First-principles data

Task: estimate the r2SCAN result for Ta2Ga3 [C2/m].
Answer: elastic constant C46 -3.0 GPa

Q: What does r2SCAN+U and HSE06 give for AgNi2RuO6 [R3]?
A: The elastic constant C15 is 1.7 GPa.

Q: What does r2SCAN give for NbNi4Al3 [R-3m]?
A: The elastic constant C11 is 293 GPa, the elastic constant C12 is 121 GPa, the elastic constant C13 is 134 GPa, the elastic constant C33 is 291 GPa, the elastic constant C44 is 61.8 GPa and the elastic constant C14 is -37.4 GPa.

Task: estimate the r2SCAN+rVV10 result for BaSr2Te3 [P-3m1].
Answer: elastic constant C11 61.7 GPa, elastic constant C12 17.9 GPa, elastic constant C13 25.5 GPa, elastic constant C33 55.0 GPa, elastic constant C44 29.9 GPa and elastic constant C14 10.8 GPa

Task: estimate the r2SCAN result for YBiO3 [C2/c].
Answer: elastic constant C46 13.2 GPa

Task: estimate the r2SCAN result for ordered In0.5Al0.5N [Pmc21].
Answer: elastic constant C11 295 GPa, elastic constant C12 118 GPa, elastic constant C13 94.2 GPa, elastic constant C22 298 GPa, elastic constant C23 107 GPa and elastic constant C33 326 GPa

Task: estimate the r2SCAN result for La3MgNi2 [P4/mmm].
Answer: elastic constant C11 82.3 GPa, elastic constant C12 33.6 GPa, elastic constant C13 38.8 GPa, elastic constant C33 56.2 GPa, elastic constant C44 11.6 GPa and elastic constant C66 11.7 GPa

Task: estimate the r2SCAN result for Ca3GeS4 [Pmm2].
Answer: elastic constant C11 114 GPa, elastic constant C12 21.9 GPa, elastic constant C13 44.8 GPa, elastic constant C22 132 GPa, elastic constant C23 19.8 GPa and elastic constant C33 104 GPa

Task: estimate the r2SCAN result for Mg6GaBi [Amm2].
Answer: elastic constant C44 15.8 GPa, elastic constant C55 8.5 GPa and elastic constant C66 11.4 GPa

Task: estimate the r2SCAN+U result for K2Co3V2O8(OH)2 [C2/m].
Answer: elastic constant C11 95.2 GPa, elastic constant C12 35.5 GPa, elastic constant C13 46.3 GPa, elastic constant C22 138 GPa, elastic constant C23 54.3 GPa and elastic constant C33 156 GPa

Task: estimate the r2SCAN result for BaVO3Cl [Pnma].
Answer: elastic constant C44 23.9 GPa, elastic constant C55 23.7 GPa and elastic constant C66 17.5 GPa

Task: estimate the r2SCAN result for MgPd3O6 [Cmmm].
Answer: elastic constant C11 333 GPa, elastic constant C12 137 GPa, elastic constant C13 115 GPa, elastic constant C22 347 GPa, elastic constant C23 131 GPa and elastic constant C33 310 GPa

Task: estimate the r2SCAN+rVV10 result for Zr2PTe2 [R-3m].
Answer: elastic constant C11 133 GPa, elastic constant C12 32.9 GPa, elastic constant C13 17.1 GPa, elastic constant C33 51.2 GPa, elastic constant C44 18.9 GPa and elastic constant C14 -6.8 GPa

Task: estimate the r2SCAN result for Sc5Te [Cm].
Answer: elastic constant C11 98.9 GPa, elastic constant C12 34.7 GPa, elastic constant C13 37.5 GPa, elastic constant C22 105 GPa, elastic constant C23 47.0 GPa and elastic constant C33 89.0 GPa

Task: estimate the r2SCAN result for Ni4PdPt [C2/m].
Answer: elastic constant C11 336 GPa, elastic constant C12 171 GPa, elastic constant C13 113 GPa, elastic constant C22 309 GPa, elastic constant C23 149 GPa and elastic constant C33 366 GPa

Task: estimate the r2SCAN result for Ag4TeSe2 [P1].
Answer: elastic constant C11 64.3 GPa, elastic constant C12 35.5 GPa, elastic constant C13 36.7 GPa, elastic constant C22 41.4 GPa, elastic constant C23 32.4 GPa and elastic constant C33 64.0 GPa

Q: What does r2SCAN give for Rb2KHoF6 [P21/c]?
A: The elastic constant C11 is 49.2 GPa, the elastic constant C12 is 31.4 GPa, the elastic constant C13 is 24.4 GPa, the elastic constant C22 is 52.8 GPa, the elastic constant C23 is 21.1 GPa and the elastic constant C33 is 58.5 GPa.

Task: estimate the r2SCAN result for Cs2LiAlH6 [P-3m1].
Answer: elastic constant C11 39.5 GPa, elastic constant C12 14.5 GPa, elastic constant C13 0.6 GPa, elastic constant C33 66.8 GPa, elastic constant C44 9.2 GPa and elastic constant C14 1.7 GPa

Task: estimate the r2SCAN result for SrSn2F6 [C2/c] (remark: elastically unstable).
Answer: elastic constant C11 45.9 GPa, elastic constant C12 27.8 GPa, elastic constant C13 12.8 GPa, elastic constant C22 63.9 GPa, elastic constant C23 16.2 GPa and elastic constant C33 25.9 GPa

Q: What does r2SCAN give for Sr2BiGaO6 [P21/c]?
A: The elastic constant C11 is 240 GPa, the elastic constant C12 is 91.3 GPa, the elastic constant C13 is 117 GPa, the elastic constant C22 is 233 GPa, the elastic constant C23 is 96.5 GPa and the elastic constant C33 is 227 GPa.

Task: estimate the r2SCAN result for Ti3Ni2Zn3 [P-62m].
Answer: elastic constant C11 216 GPa, elastic constant C12 104 GPa, elastic constant C13 102 GPa, elastic constant C33 187 GPa and elastic constant C44 63.8 GPa

Task: estimate the r2SCAN result for RuAu2Zn5 [I4/mmm].
Answer: elastic constant C11 191 GPa, elastic constant C12 104 GPa, elastic constant C13 123 GPa, elastic constant C33 172 GPa, elastic constant C44 69.0 GPa and elastic constant C66 46.4 GPa

Task: estimate the r2SCAN result for Fe2Pd4Pt3 [C2/m].
Answer: elastic constant C11 302 GPa, elastic constant C12 182 GPa, elastic constant C13 147 GPa, elastic constant C22 256 GPa, elastic constant C23 184 GPa and elastic constant C33 303 GPa

Q: What does r2SCAN give for BaCo2S3 [Cmcm]?
A: The elastic constant C44 is 15.9 GPa, the elastic constant C55 is 20.6 GPa and the elastic constant C66 is 11.3 GPa.

Q: What does r2SCAN give for SrRh2Ge [Cmcm]?
A: The elastic constant C44 is 47.0 GPa, the elastic constant C55 is 57.3 GPa and the elastic constant C66 is 40.9 GPa.

Task: estimate the r2SCAN+rVV10 result for C6H14O6 [P21].
Answer: elastic constant C46 1.8 GPa

Task: estimate the r2SCAN result for Sr3Pd2Sn4 [C2/m].
Answer: elastic constant C11 95.9 GPa, elastic constant C12 47.0 GPa, elastic constant C13 24.9 GPa, elastic constant C22 101 GPa, elastic constant C23 36.9 GPa and elastic constant C33 78.9 GPa

Task: estimate the r2SCAN result for LaMgGa3 [Cmcm].
Answer: elastic constant C44 40.9 GPa, elastic constant C55 45.0 GPa and elastic constant C66 19.1 GPa

Task: estimate the r2SCAN result for YZr4Ru5 [P4/mmm].
Answer: elastic constant C11 333 GPa, elastic constant C12 93.8 GPa, elastic constant C13 92.1 GPa, elastic constant C33 319 GPa, elastic constant C44 62.3 GPa and elastic constant C66 64.6 GPa

Task: estimate the r2SCAN+rVV10 result for Ag2HgSiTeSe3 [Cm].
Answer: elastic constant C11 76.3 GPa, elastic constant C12 27.9 GPa, elastic constant C13 41.3 GPa, elastic constant C22 46.8 GPa, elastic constant C23 28.2 GPa and elastic constant C33 49.7 GPa

Q: What does r2SCAN give for ordered CuIn0.5Al0.5Se2 [I-4]?
A: The elastic constant C11 is 88.1 GPa, the elastic constant C12 is 54.2 GPa, the elastic constant C13 is 55.7 GPa, the elastic constant C33 is 88.4 GPa, the elastic constant C44 is 37.2 GPa and the elastic constant C66 is 36.6 GPa.

Task: estimate the r2SCAN result for TlTiO(PO4) [Pna21].
Answer: elastic constant C44 54.1 GPa, elastic constant C55 52.4 GPa and elastic constant C66 44.5 GPa